DFT results

Compound; Space group; Theory; Colour CIELAB (L*); Colour CIELAB (a*); Colour CIELAB (b*); Colour CIELAB (C*)
Cu5Pt6Ta; #65; r²SCAN; 81; -1; 0.00; 1
Ag3Pt2Zn4; #12; r²SCAN; 90; -4; 22; 23
Hf2V3W; #166; r²SCAN; 83; -3; 0.00; 3
RuScZn4; #216; r²SCAN; 81; -4; 0.00; 5
AlIr2NbSr; #119; r²SCAN; 75; 1; 3; 3
Pd8AgBi2; Immm; r²SCAN; 83; 1; 4; 4
Ca2Pt3AgSi4; P-4m2; r²SCAN; 82; 0.00; 12; 12
Au5Ba2Ga5; #38; r²SCAN; 82; -1; 3; 3
PrBi; Fm-3m; r2SCAN+rVV10; 69; 0.00; -1; 1
BaGaInPd2; #129; r²SCAN; 85; -6; 16; 17
BaLaSi2Zn2; #164; r²SCAN; 70; 7; 2; 7
NPtSr4; #15; r²SCAN; 61; 1; 4; 4
SrCaRuO4; I4mm; r²SCAN; 50; -11; 0.00; 11
CaAg2Sn2; C2/m; r²SCAN; 72; -1; -4; 4
Sc4CO2N; I4/mmm; r²SCAN; 56; -1; -2; 3
SrScPt2; R-3m; r²SCAN; 77; -3; 2; 4
Ga2Ni2ScY; #164; r²SCAN; 76; 7; 9; 11
Mg12RhZn6; #148; r²SCAN; 91; 0.00; 0.00; 0.00
AlCaGaPt2; #119; r²SCAN; 87; -6; 20; 20
GaGe3Pt4Sr2; #115; r²SCAN; 82; -1; 12; 12
Ba3PdAs4; Immm; r2SCAN+rVV10; 66; 4; -4; 6
AlAu2Ti; #225; r²SCAN; 70; 4; -14; 14
YNi4In; F-43m; r²SCAN; 76; 2; 4; 5
Ga4Rh3Sr2Zn; #115; r²SCAN; 79; 4; -2; 5